Simulation summary

SnGe₃O₈ (space group C2/m) by r2SCAN -> formation energy -1.84 eV/atom
GaInYLa (space group P4mm) by rSCAN -> formation energy -0.64 eV/atom
VTl₃SeS₃ (space group R3m) by PBEsol -> formation energy -0.57 eV/atom
Co10AlB3 (space group Fm-3m) by r2SCAN -> formation energy -0.14 eV/atom
VCo2Ni8 (space group C2/m) by r2SCAN -> formation energy -0.05 eV/atom
palladium(II) disulfate (space group P2₁/c) by r2SCAN -> formation energy -1.10 eV/atom
Tl2Y4Cu4S9 (space group C2/m) by r2SCAN -> formation energy -1.46 eV/atom
Ni₆Pd (space group C2/m) by PET-OMat-S (machine-learned potential) -> formation energy 0.03 eV/atom
MoMn5 (space group F-43m) by r2SCAN -> formation energy 0.14 eV/atom
In₇Au₂Sr₃ (space group R-3m) by r2SCAN -> formation energy -0.51 eV/atom
olivine-type SnMg₂Se₄ by r2SCAN -> formation energy -1.02 eV/atom
In₄AgF₁₂ (space group I4/mmm) by r2SCAN -> formation energy -2.52 eV/atom